DFT results

r2SCAN meta-GGA predicts that MgHf2Pt3 (space group Imma, no. 74) has an absorption of a small sphere in water (400 to 700 nm) of 26 μm²/μm³ and an absorption of a small sphere in water (700 to 1350 nm) of 5.6 μm²/μm³.

r2SCAN+U predicts that rutile-type CoF2 (at a temperature of 600 K) has a median free path (heat carriers) of 6.5 nm, a median speed (heat carriers) of 2.9 km/s and a median lifetime (heat carriers) of 2.0 ps.

r2SCAN meta-GGA predicts that chalcopyrite AgInTe2 has a formation energy of -0.38 eV per atom. In the lab, it shows a formation enthalpy of -123 kJ/mol, or -0.3187 eV/atom.

r2SCAN meta-GGA predicts that Y2Ag3Ga (space group Pmm2, no. 25) (remark: metallic, and in good metals electrons carry most of the heat) has a bulk over shear modulus of 2.76, a longitudinal sound speed of 3.94 km/s, a transverse sound speed of 1.95 km/s, a mean sound speed of 2.19 km/s, a Debye temperature of 234 K and a minimum lattice thermal conductivity of 0.56 W/(m K).